| Formula | Symmetry | System | Functional | Paramagnet's largest lasting local moment along one axis by DMFT [μB] | Largest instantaneous local moment along one axis by DMFT [μB] |
|---|---|---|---|---|---|
| RbNiO2 | C2/m | double counting: following, kelvin: 600 | PBEsol+DMFT at 600 K, paramagnetic | 1.0 | 1.38 |
| FeVO3 | R32 | u: 7.3, double counting: following, kelvin: 600 | PBEsol+DMFT at 600 K with U = 7.3 eV, paramagnetic | 4.7 | 4.77 |
| Ni7O8 | Fm-3m | u: 6.0, double counting: fixed, kelvin: 1200 | PBEsol+DMFT at 1200 K with U = 6 eV and a fixed double counting, paramagnetic | 1.8 | 1.82 |
| Cs2NbVBr6 | P-3m1 | double counting: following, kelvin: 600 | PBEsol+DMFT at 600 K, paramagnetic | 2.8 | 2.95 |